First-principles data

Q: What does PBEsol give for NaCa3Ta4N8 (space group R-3m) (-1.5% uniaxial strain along [11-20])?
A: The volume per atom is 11.7 Å^3/atom.

Task: estimate the r2SCAN result for SnAs2O4 (space group P21/c).
Answer: m_e*[010] 0.94 m₀, electron effective mass at 4° from [101̄] 1.0 m₀ and electron effective mass at 15° from [101] 1.8 m₀

Task: estimate the r2SCAN result for Co5Fe (space group Cmmm) (on the lattice of Cu5Fe).
Answer: magnetic moment 2.02 μ_B/atom

Task: estimate the r2SCAN result for Zr₄As₃P (space group P3̄m1, #164).
Answer: Fermi-level density of states 0.30 per eV per atom